First-principles data

compound & symmetry & system & functional & remark & result & experiment \\
\hline
tantalum & Im-3m & - & AM05 & - & shear modulus (isotropic average) 68.4 GPa; isotropic Young's modulus 185 GPa; ν_iso 0.353; elastic modulus C11 283 GPa; elastic modulus C12 172 GPa; elastic modulus C13 172 GPa & shear modulus = 70 GPa, Young's modulus = 185 GPa (annealed), Poisson's ratio = 0.342 (bcc), C11 = 267 GPa (bcc, single crystal, 298 K), C12 = 161 GPa (bcc, single crystal, 298 K) \\
(010)-oriented Mn₅Co₆Ga surface & Cmmm & - & r²SCAN & - & surface energy per unit area 2.2 J/m² & - \\
AgScP2O7 & C2 & - & r²SCAN & - & highest infrared-active longitudinal optical mode frequency 1230 1/cm & - \\
rock-salt lead selenide & - & interstitial lead, at the allowed chemical potentials that minimize its formation energy & r2SCAN+rVV10 with HSE06 band edges & further charges may be stable & formation energy with the Fermi level at midgap 1.91 eV & - \\